{"formula": "VMnFe4", "sg": "P6_3mc", "xc": "SevenNet-0 (machine-learned potential)", "unit cell volume (12 atoms) [Å³]": 140.7, "volume per atom [Å³]": 11.73}
{"formula": "Th3AuAsSe", "sg": "Imm2", "xc": "r2SCAN+rVV10", "unit cell volume [Å³]": 326.5, "number of formula units Z": 2}
{"formula": "orthorhombic YF3", "sg": "Pnma", "xc": "DFT-r2SCAN", "volume of the conventional unit cell [Å³]": 191.4, "number of formula units Z": 4}
{"formula": "zincblende InAs", "sg": "F-43m", "xc": "PET-OMat (a learned potential that was trained on PBE), at its own relaxed structure and not DFT's", "cell volume (8 atoms) [Å³]": 237.4}
{"formula": "ordered HgS0.8Se0.2", "sg": "Immm", "xc": "DFT-PBE", "unit-cell volume [Å³]": 445.0, "number of atoms in the cell": 20, "volume per atom [Å³]": 22.25}
{"formula": "Y3Ni2Zn9", "sg": "Immm", "xc": "DFT-r2SCAN", "unit-cell volume [Å³]": 469.0, "number of formula units Z": 2}
{"formula": "Ni4In5Sn3", "sg": "P-43m", "xc": "DFT (LDA)", "unit-cell volume [Å³]": 223.8, "number of formula units Z": 1, "volume per atom [Å³]": 18.65}
{"formula": "CdMgSe2", "sg": "P3m1", "xc": "DFT-r2SCAN", "unit cell volume [Å³]": 440.8, "number of formula units Z": 4}